CdS (P63mc) / r2SCAN / r2SCAN+rVV10 band gap at 300 K 1.36 eV; vs experiment: CdS (hexagonal (greenockite)): band gap 2.42 eV (direct)